{"compound": "BaMnS3", "space_group": "C2/c", "method": "DFT-r2SCAN", "volume of the unit cell [Å³]": 448.8, "number of formula units Z": 4}
{"compound": "LiTaW3Te2S6", "space_group": "P63/mmc", "method": "DFT-r2SCAN", "volume of the unit cell [Å³]": 514.8, "number of formula units Z": 2}
{"compound": "Au2HgSiSe4", "space_group": "I-42m", "method": "r2SCAN0", "volume of the unit cell [Å³]": 399.4, "number of formula units Z": 2}
{"compound": "BeZnSnGeP4", "space_group": "C2", "method": "PET-MAD-S 1.6 (machine-learned potential)", "volume of the unit cell (Z = 2) [Å³]": 320.6, "volume per atom [Å³]": 20.04}
{"compound": "AuZnPt4", "space_group": "Pm", "method": "PET-OMAD-S (machine-learned potential)", "volume of the unit cell [Å³]": 90.52, "number of atoms in the cell": 6}
{"compound": "Al2Co", "space_group": "P-3m1", "method": "DFT-PBEsol", "volume of the unit cell [Å³]": 38.19, "number of formula units Z": 1}
{"compound": "Pb4S3Se", "space_group": "C2/m", "method": "DFT-PBE", "volume of the unit cell [Å³]": 444.8, "number of formula units Z": 2}
{"compound": "Ge5O6F8", "space_group": "C2/m", "method": "r2SCAN+rVV10", "volume of the unit cell [Å³]": 387.6, "number of formula units Z": 2, "volume per atom [Å³]": 10.20}
{"compound": "WAuSe4", "space_group": "P2/m", "method": "DFT-HSE06", "volume of the unit cell [Å³]": 142.0, "number of formula units Z": 1, "volume per atom [Å³]": 23.67}
{"compound": "zirconium titanate (ZrTiO4)", "space_group": "Pnc2", "method": "rigid-ion Morse (force field)", "volume of the unit cell (12 atoms) [Å³]": 138.6}
{"compound": "Sc6Mg2C", "space_group": "Fm-3m", "method": "r2SCAN+rVV10", "volume of the unit cell [Å³]": 783.0, "number of formula units Z": 4, "volume per atom [Å³]": 21.75}
{"compound": "Eu2Ag6AlGa3", "space_group": "P-6m2", "method": "DFT-HSE06", "volume of the unit cell [Å³]": 251.1, "number of formula units Z": 1}
{"compound": "BaSi2O2N2", "space_group": "Cmc21", "method": "DFT-r2SCAN", "volume of the unit cell [Å³]": 371.6, "number of formula units Z": 4}
{"compound": "InAl3", "space_group": "P63/mmc", "method": "PET-OMAD-S (machine-learned potential)", "volume of the unit cell (8 atoms) [Å³]": 149.7, "volume per atom [Å³]": 18.71}
{"compound": "double perovskite Ba2ScSbO6", "method": "DFT-HSE06", "volume of the unit cell (Z = 4) [Å³]": 551.6}
{"compound": "BaAuGe", "space_group": "P63/mmc", "method": "DFT-r2SCAN", "volume of the unit cell [Å³]": 169.4, "number of formula units Z": 2}
{"compound": "Sc4InGaN6", "space_group": "P2/m", "method": "PET-OMat-S (machine-learned potential)", "volume of the unit cell (Z = 1) [Å³]": 138.1}
{"compound": "Mn4Nb2O9", "space_group": "P-3c1", "method": "DFT-PBEsol", "volume of the unit cell (30 atoms) [Å³]": 334.8, "volume per atom [Å³]": 11.16}
{"compound": "NaCuSnN2", "space_group": "P-4m2", "method": "DFT-r2SCAN", "volume of the unit cell (Z = 1) [Å³]": 77.33}
{"compound": "Sr2TaTiNi2As4", "space_group": "C222", "method": "MACE-MPA-0 (machine-learned potential)", "volume of the unit cell [Å³]": 418.9, "number of formula units Z": 2}
{"compound": "Sr2AuN", "space_group": "R-3m", "method": "rev-vdW-DF2", "volume of the unit cell (hexagonal axes, 12 atoms) [Å³]": 293.8}
{"compound": "LaTeO4F", "space_group": "C2/m", "method": "SevenNet-0 (machine-learned potential)", "volume of the unit cell [Å³]": 533.2, "number of formula units Z": 4}
{"compound": "Li2Ag", "space_group": "Pnma", "method": "DFT-r2SCAN", "volume of the unit cell (Z = 4) [Å³]": 196.0}
{"compound": "ScRhFeCd", "space_group": "I-4m2", "method": "DFT-r2SCAN", "remark": "doubtful: it relaxed to a cell whose proportions differ from the given one's by over 8%", "volume of the unit cell [Å³]": 131.9, "number of atoms in the cell": 8, "volume per atom [Å³]": 16.49}